When LuMn6Sn6 (space group P6/mmm) is calculated with r²SCAN, the V_zz(Lu) is 1.90 ×10²¹ V/m², the EFG asymmetry (Lu) is 0.94, the magnitude of the Lu quadrupole coupling constant is 160 MHz, the highest NQR transition frequency for Lu is 31.0 MHz, the V_zz(Mn) is -4.07 ×10²¹ V/m² and the EFG asymmetry (Mn) is 0.58.
We ran r²SCAN+rVV10 on CsLiHfSe3 (space group P21/m) and found that its V_zz(Cs) is -7.52 ×10²¹ V/m², its EFG asymmetry (Cs) is 0.84, its magnitude of the Cs quadrupole coupling constant is 0.624 MHz, its highest NQR transition frequency for Cs is 0.123 MHz, its V_zz(Li) is 0.023 ×10²¹ V/m² and its EFG asymmetry (Li) is 0.54.
When BiCuNiS3 (space group P212121) is calculated with r²SCAN, the V_zz(Bi) is -33.4 ×10²¹ V/m², the EFG asymmetry (Bi) is 0.74, the magnitude of the Bi quadrupole coupling constant is 341 MHz, the highest NQR transition frequency for Bi is 54.3 MHz, the V_zz(Cu) is 2.12 ×10²¹ V/m² and the EFG asymmetry (Cu) is 0.20.
We ran r²SCAN+U on RbCeHg2I8 (space group P-1) and found that its V_zz(Rb) is -3.49 ×10²¹ V/m², its EFG asymmetry (Rb) is 0.21, its magnitude of the Rb quadrupole coupling constant is 11.3 MHz and its highest NQR transition frequency for Rb is 5.67 MHz.
We ran r²SCAN+rVV10 on Ba(SeH)I (space group C2/m) and found that its V_zz(Ba) is 5.45 ×10²¹ V/m², its EFG asymmetry (Ba) is 0.07, its magnitude of the Ba quadrupole coupling constant is 31.1 MHz, its highest NQR transition frequency for Ba is 15.6 MHz, its V_zz(H) is 1.81 ×10²¹ V/m² and its EFG asymmetry (H) is 0.02.
When Pd8InTe2 (space group C2/m) is calculated with r²SCAN, the V_zz(In) is -4.02 ×10²¹ V/m², the EFG asymmetry (In) is 0.71, the magnitude of the In quadrupole coupling constant is 75.0 MHz, the highest NQR transition frequency for In is 12.0 MHz, the V_zz(Te) is -7.42 ×10²¹ V/m² and the EFG asymmetry (Te) is 0.80.
When NiRu2Rh2 (space group C2/c) is calculated with r²SCAN, the V_zz(Ni) is -1.16 ×10²¹ V/m², the EFG asymmetry (Ni) is 0.67, the magnitude of the Ni quadrupole coupling constant is 4.53 MHz, the highest NQR transition frequency for Ni is 2.43 MHz, the V_zz(Ru) is -1.89 ×10²¹ V/m² and the EFG asymmetry (Ru) is 0.63.
When Sr2Bi2S5 (space group P-3m1) is calculated with r²SCAN+rVV10, the V_zz(Sr) is -1.22 ×10²¹ V/m², the EFG asymmetry (Sr) is 0.00, the magnitude of the Sr quadrupole coupling constant is 9.00 MHz, the highest NQR transition frequency for Sr is 1.50 MHz, the V_zz(Bi) is 6.12 ×10²¹ V/m² and the EFG asymmetry (Bi) is 0.00.
We ran r²SCAN on YRhGe (space group P-62m) and found that its V_zz(Y) is -0.72 ×10²¹ V/m², its EFG asymmetry (Y) is 0.59, its V_zz(Rh) is 1.89 ×10²¹ V/m² and its EFG asymmetry (Rh) is 0.83.
We ran r²SCAN on Ba3NbO6 (space group P1) and found that its V_zz(Nb) is 5.12 ×10²¹ V/m², its EFG asymmetry (Nb) is 0.90, its magnitude of the Nb quadrupole coupling constant is 39.6 MHz and its highest NQR transition frequency for Nb is 6.14 MHz.
We ran r²SCAN+rVV10 on Cs5PdAs2 (space group P63/mmc) and found that its V_zz(As) is -5.91 ×10²¹ V/m², its EFG asymmetry (As) is 0.00, its magnitude of the As quadrupole coupling constant is 44.5 MHz and its highest NQR transition frequency for As is 22.2 MHz.
When ZrNi2In5 (space group I4/mmm) is calculated with r²SCAN, the V_zz(Zr) is -0.39 ×10²¹ V/m², the EFG asymmetry (Zr) is 0.00, the magnitude of the Zr quadrupole coupling constant is 1.67 MHz, the highest NQR transition frequency for Zr is 0.502 MHz, the V_zz(Ni) is -0.07 ×10²¹ V/m² and the EFG asymmetry (Ni) is 0.00.
We ran r²SCAN on CuFeSe2 (copper iron selenide) (space group P-42m) and found that its V_zz(Fe) is 2.33 ×10²¹ V/m², its EFG asymmetry (Fe) is 0.19, its V_zz(Se) is 5.16 ×10²¹ V/m² and its EFG asymmetry (Se) is 0.74.
When Sc2ZrSnC (space group P4/mmm) is calculated with r²SCAN, the V_zz(Sc) is -10.5 ×10²¹ V/m², the EFG asymmetry (Sc) is 0.20, the magnitude of the Sc quadrupole coupling constant is 56.1 MHz, the highest NQR transition frequency for Sc is 12.0 MHz, the V_zz(Zr) is -27.2 ×10²¹ V/m² and the EFG asymmetry (Zr) is 0.00.
When Zr5Co (space group Cm) is calculated with r²SCAN, the V_zz(Co) is 5.86 ×10²¹ V/m², the EFG asymmetry (Co) is 0.25, the magnitude of the Co quadrupole coupling constant is 59.5 MHz and the highest NQR transition frequency for Co is 12.7 MHz.
When Ag4In (space group Fdd2) is calculated with r²SCAN, the V_zz(In) is -2.34 ×10²¹ V/m², the EFG asymmetry (In) is 0.49, the magnitude of the In quadrupole coupling constant is 43.7 MHz and the highest NQR transition frequency for In is 7.13 MHz.
We ran r²SCAN on Mn2Fe2Ni2GaAl (space group P-4m2) and found that its V_zz(Ga) is 0.76 ×10²¹ V/m², its EFG asymmetry (Ga) is 0.58, its magnitude of the Ga quadrupole coupling constant is 3.15 MHz, its highest NQR transition frequency for Ga is 1.66 MHz, its V_zz(Al) is 0.11 ×10²¹ V/m² and its EFG asymmetry (Al) is 0.69.
When SrCu2P2 (space group I4/mmm) is calculated with r²SCAN, the V_zz(Sr) is 0.16 ×10²¹ V/m², the EFG asymmetry (Sr) is 0.00, the magnitude of the Sr quadrupole coupling constant is 1.16 MHz, the highest NQR transition frequency for Sr is 0.193 MHz, the V_zz(Cu) is -0.22 ×10²¹ V/m² and the EFG asymmetry (Cu) is 0.00.
When Zr4AgN2 (space group Cmcm) is calculated with r²SCAN, the V_zz(Ag) is 9.30 ×10²¹ V/m², the EFG asymmetry (Ag) is 0.65, the V_zz(N) is 0.18 ×10²¹ V/m², the EFG asymmetry (N) is 0.73, the magnitude of the N quadrupole coupling constant is 0.089 MHz and the highest NQR transition frequency for N is 0.083 MHz.
When Sr2NiAsN (space group P4/mmm) is calculated with r²SCAN, the V_zz(N) is -3.44 ×10²¹ V/m², the EFG asymmetry (N) is 0.00, the magnitude of the N quadrupole coupling constant is 1.70 MHz and the highest NQR transition frequency for N is 1.27 MHz.
When Ti6In2P (space group P-62m) is calculated with r²SCAN, the V_zz(In) is 18.3 ×10²¹ V/m², the EFG asymmetry (In) is 0.00, the magnitude of the In quadrupole coupling constant is 342 MHz, the highest NQR transition frequency for In is 57.0 MHz, the V_zz(P) is -2.26 ×10²¹ V/m² and the EFG asymmetry (P) is 0.00.
When Er7FeI12 (space group R-3) is calculated with r²SCAN+rVV10, the V_zz(Fe) is 9.35 ×10²¹ V/m² and the EFG asymmetry (Fe) is 0.08.
We ran r²SCAN+rVV10 on Cs2S2 (space group Immm) and found that its V_zz(Cs) is -3.56 ×10²¹ V/m², its EFG asymmetry (Cs) is 0.68, its magnitude of the Cs quadrupole coupling constant is 0.295 MHz, its highest NQR transition frequency for Cs is 0.060 MHz, its V_zz(S) is 27.4 ×10²¹ V/m² and its EFG asymmetry (S) is 0.05.
We ran r²SCAN on CsK2AuO2 (space group Pnma) and found that its V_zz(Cs) is -10.4 ×10²¹ V/m², its EFG asymmetry (Cs) is 0.15, its magnitude of the Cs quadrupole coupling constant is 0.866 MHz, its highest NQR transition frequency for Cs is 0.185 MHz, its V_zz(K) is 3.49 ×10²¹ V/m² and its EFG asymmetry (K) is 0.42.
We ran r²SCAN on Ag2ZnGa3 (space group C2/m) and found that its V_zz(Zn) is -3.82 ×10²¹ V/m², its EFG asymmetry (Zn) is 0.10, its magnitude of the Zn quadrupole coupling constant is 11.3 MHz and its highest NQR transition frequency for Zn is 3.38 MHz.
When ThV2Al20 (space group Fd-3m) is calculated with r²SCAN, the V_zz(Th) is 0.00 ×10²¹ V/m², the V_zz(V) is -2.20 ×10²¹ V/m², the EFG asymmetry (V) is 0.00, the magnitude of the V quadrupole coupling constant is 2.77 MHz and the highest NQR transition frequency for V is 0.594 MHz.
We ran r²SCAN+rVV10 on Tl2SrSe2 (space group R-3m) and found that its V_zz(Tl) is -6.09 ×10²¹ V/m², its EFG asymmetry (Tl) is 0.00, its V_zz(Sr) is 0.36 ×10²¹ V/m², its EFG asymmetry (Sr) is 0.00, its magnitude of the Sr quadrupole coupling constant is 2.68 MHz and its highest NQR transition frequency for Sr is 0.447 MHz.
We ran r²SCAN on Mg3AgIn2 (space group P4/mmm) and found that its V_zz(Ag) is 3.59 ×10²¹ V/m², its EFG asymmetry (Ag) is 0.00, its V_zz(In) is -2.84 ×10²¹ V/m², its EFG asymmetry (In) is 0.00, its magnitude of the In quadrupole coupling constant is 53.1 MHz and its highest NQR transition frequency for In is 8.85 MHz.
We ran r²SCAN on MoPt2GeSi2 (space group Pmc21) and found that its V_zz(Mo) is -2.92 ×10²¹ V/m², its EFG asymmetry (Mo) is 0.75, its magnitude of the Mo quadrupole coupling constant is 1.55 MHz, its highest NQR transition frequency for Mo is 0.428 MHz, its V_zz(Ge) is 9.02 ×10²¹ V/m² and its EFG asymmetry (Ge) is 0.62.
We ran r²SCAN on Sr2ZrTiO6 (space group I4/m) and found that its V_zz(Sr) is -4.63 ×10²¹ V/m², its EFG asymmetry (Sr) is 0.00, its magnitude of the Sr quadrupole coupling constant is 34.2 MHz, its highest NQR transition frequency for Sr is 5.69 MHz, its V_zz(Zr) is 0.30 ×10²¹ V/m² and its EFG asymmetry (Zr) is 0.00.
When BeHCl (space group Cmc21) is calculated with r²SCAN+rVV10, the V_zz(Be) is -0.24 ×10²¹ V/m², the EFG asymmetry (Be) is 0.98, the magnitude of the Be quadrupole coupling constant is 0.309 MHz, the highest NQR transition frequency for Be is 0.178 MHz, the V_zz(H) is 1.48 ×10²¹ V/m² and the EFG asymmetry (H) is 0.29.
When Ba2ScBi2 (space group Ibam) is calculated with r²SCAN+rVV10, the V_zz(Ba) is 2.66 ×10²¹ V/m², the EFG asymmetry (Ba) is 0.63, the magnitude of the Ba quadrupole coupling constant is 15.2 MHz, the highest NQR transition frequency for Ba is 8.08 MHz, the V_zz(Sc) is -2.73 ×10²¹ V/m² and the EFG asymmetry (Sc) is 0.30.